* Ti6NiRh in I4/mmm, tetragonal: DFT-r2SCAN free-carrier plasma energy without interband screening 3.34 eV, minimum unscreened plasma energy over polarizations 2.83 eV, lowest plasmon frequency 16.10 eV, localized surface plasmon resonance quality factor −ε1/ε2 at 633 nm 0.17, solar absorptivity of the opaque material 39 %, visible light transmission (VLT) through a 10 nm film 25 %
* ScNbSnC in P6_3mc, hexagonal: DFT-r2SCAN Sn 5p electron count per atom (filled states) 2.8, barycentre of the filled part of the Sn 5p band referenced to the Fermi energy -3.34 eV, C 2p electron count per atom (filled states) 3.3, barycentre of the filled part of the C 2p band referenced to the Fermi energy -3.66 eV
* thallic phosphate in I-4, tetragonal: SevenNet-0 (machine-learned potential) (remark: doubtful: it relaxed to a cell whose proportions differ from the given one's by over 8%) bulk modulus B0 16 GPa
* Rb2Zn3S4 in Ibam, orthorhombic, mobile holes (h⁺): HSE06+SOC Seebeck coefficient at 900 K and a carrier concentration of 1e+18 cm⁻³ 814 μV K⁻¹, Seebeck coefficient at 900 K and a carrier concentration of 1e+19 cm⁻³ 616 μV K⁻¹, Seebeck coefficient at 900 K and a carrier concentration of 1e+20 cm⁻³ 418 μV K⁻¹, Seebeck coefficient at 900 K and a carrier concentration of 1e+21 cm⁻³ 220 μV K⁻¹
* cubic CsPbCl3 in Pm-3m: optB86b-vdW E_form -1.70 eV/atom
* CaZn3O4 in Cm, N on O's site, site 2a at 0.31 0 0.29: DFT-HSE06 trap level Et − Ev (3+/2+) 0.96 eV, trap depth Ec − Et (3+/2+) 2.06 eV, trap level Et − Ev (2+/0) 1.04 eV, trap depth Ec − Et (2+/0) 1.98 eV, trap level Et − Ev (0/1−) 1.64 eV, trap depth Ec − Et (0/1−) 1.38 eV
* octalithium plumbate in R-3, rhombohedral, Cl atom occupying an O lattice site (Cl(O)): r2SCAN with HSE06 band edges (remark: further charges may be stable) unpaired-electron count n_unp at a net charge of +1 0.00, unpaired-electron count n_unp at a net charge of 0 1
* SmCo4B4 in P4_2/n, tetragonal: DFT-r2SCAN crystallographic density Dx 7.77 g/cm3, formation energy with respect to competing phases -16 meV/atom, Fermi-level density of states 0.40 per eV per atom
* α-sodium ferrite in R-3m, rhombohedral: r2SCAN+U effective mass of electrons in the (001) plane 1.6 mₑ
* Hf3TiN4 in Pm-3m, cubic: DFT-r2SCAN Raman scattering efficiency S of the strongest mode 0 ×10⁻⁹ per cm per sr, Raman scattering efficiency integrated over the whole spectrum 0 ×10⁻⁹ per cm per sr
* Ta4Fe3 in P6/mmm: DFT-r2SCAN free-carrier plasma energy without interband screening 4.18 eV, minimum unscreened plasma energy over polarizations 3.72 eV, lowest plasmon frequency 21.85 eV, solar absorptivity of the opaque material 37 %, visible light transmission (VLT) through a 10 nm film 15 %, hyperbolic bandwidth 0.00 eV
* KSn2 in P6_3/mmc, hexagonal: phonons alone in r2SCAN, at 300 K r2SCAN electron mean free path at room temperature 4.5 nm